Computed values

Within PET-MAD-S 1.6 (machine-learned potential), InSbF6 [C2/m] (-1.5% uniaxial strain along [100]) is found to have an elastic strain energy of 0.245 meV per atom and a tension-positive uniaxial stress of -0.291 GPa.
Within GFN1-xTB (tight binding), CV2 [P-3m1] (under +5.4% shear between [0001] and [1-100]) is found to have an elastic strain energy of 4.378 meV per atom and a shear stress σ_s of 2.392 GPa.
Within PET-OMat-S (machine-learned potential), K2TiN2 [P-3m1] (-2.4% biaxial strain parallel to (0001)) is found to have an elastic strain energy of 12.42 meV per atom and a mean in-plane stress (negative in compression) of -4.538 GPa.
Within PET-MAD-S 1.6 (machine-learned potential), GeSi7 [I-42m] (+3% biaxial strain in the (001) plane, other dimensions held) is found to have an elastic strain energy of 21.12 meV per atom and a mean in-plane stress (negative in compression) of 5.197 GPa.
Ca3GeO [Imma] (+2% uniaxial strain along [100]) was studied in r²SCAN+D3(BJ)-ATM, where its elastic strain energy equals 3.231 meV per atom and its tension-positive uniaxial stress equals 2.489 GPa.
Within DFT-PBEsol, ordered Rb0.75K0.25I [Cmmm] (-2% biaxial strain parallel to (001)) is found to have an elastic strain energy of 2.444 meV per atom and a mean in-plane stress (negative in compression) of -0.430 GPa.
Within r²SCAN+rVV10, CdZnIn4O8 [R3m] (+1.6% equibiaxial strain in (0001), other strain components zero) is found to have an elastic strain energy of 7.609 meV per atom and a mean in-plane stress (negative in compression) of 5.596 GPa.
Al3P2As [I-4m2] (+2% biaxial strain parallel to (001)) was studied in GFN1-xTB (tight binding), where its elastic strain energy equals 4.822 meV per atom and its mean in-plane stress (negative in compression) equals 1.746 GPa.
Within EAM (force field), PdAl2 [Fm-3m] (under +6.75% shear between [110] and [001]) is found to have an elastic strain energy of -9.918 meV per atom and a shear stress σ_s of -2.174 GPa.
In3GaBSb5 [R3m] (-1% uniaxial strain along [0001]) was studied in PET-MAD-S 1.6 (machine-learned potential), where its elastic strain energy equals 0.776 meV per atom and its tension-positive uniaxial stress equals -0.836 GPa.
Within DFT-PBEsol, CaMgSeS [Amm2] (uniaxial strain ε = -1.2% along [010]) is found to have an elastic strain energy of 0.664 meV per atom and a tension-positive uniaxial stress of -0.763 GPa.
Within DFT-PBEsol, In3GaTeS3 [Pm] (-0.5% biaxial strain parallel to (001)) is found to have an elastic strain energy of 0.312 meV per atom and a mean in-plane stress (negative in compression) of -0.340 GPa.
Within EAM (force field), gamma-TiCu (under +2.25% shear between [110] and [001]) is found to have an elastic strain energy of 1.692 meV per atom and a shear stress σ_s of 1.649 GPa.
tetragonal AgGaS2 (uniaxial strain ε = +1.5% along [001]) was studied in DFT (LDA), where its elastic strain energy equals 0.553 meV per atom and its tension-positive uniaxial stress equals 0.635 GPa.
Pb3Si3N8 [P-6] (-1.6% biaxial strain parallel to (0001)) was studied in DFT-PBEsol, where its elastic strain energy equals 5.636 meV per atom and its mean in-plane stress (negative in compression) equals -4.013 GPa.
KRuBi2O6 [R3] (-3.6% biaxial strain parallel to (0001)) was studied in DFT-PBEsol (remark: doubtful), where its elastic strain energy equals 22.30 meV per atom.
Within GAM, SrV10O15 [Cmce] (uniaxial strain ε = +3% along [010]) (remark: doubtful) is found to have an elastic strain energy of -9.883 meV per atom and a tension-positive uniaxial stress of 2.828 GPa.
Within PET-MAD-S 1.6 (machine-learned potential), ScPt2Zn3 [P6/mmm] (+0.5% biaxial strain in the (0001) plane) is found to have an elastic strain energy of 0.488 meV per atom and a mean in-plane stress (negative in compression) of 0.960 GPa.
ordered HgS0.4Te0.6 [I-4m2] (under +2.25% shear between [001] and [110]) was studied in DFT-PBEsol, where its elastic strain energy equals 0.770 meV per atom and its shear stress σ_s equals 0.362 GPa.
Within mBEEF, Cd3SnSe4 [I-42m] (-1% uniaxial strain along [100]) is found to have an elastic strain energy of 0.238 meV per atom and a tension-positive uniaxial stress of -0.172 GPa.
Within DFT-r2SCAN, SrInClBr2 [P2_1/m] (-1.2% biaxial strain parallel to (001)) is found to have an elastic strain energy of 0.828 meV per atom and a mean in-plane stress (negative in compression) of -0.323 GPa.
B4 MgSe (+1.2% biaxial strain parallel to (10-10)) was studied in DFT-r2SCAN, where its elastic strain energy equals 1.689 meV per atom and its mean in-plane stress (negative in compression) equals 0.880 GPa.
DyPtSb [I-4m2] (uniaxial strain ε = +1% along [001]) was studied in MACE-MPA-0 (machine-learned potential), where its elastic strain energy equals 0.890 meV per atom and its tension-positive uniaxial stress equals 1.190 GPa.
Within DFT-r2SCAN, Ga6P2AsSb3 [P3m1] (+1% biaxial strain parallel to (0001)) is found to have an elastic strain energy of 1.988 meV per atom and a mean in-plane stress (negative in compression) of 1.393 GPa.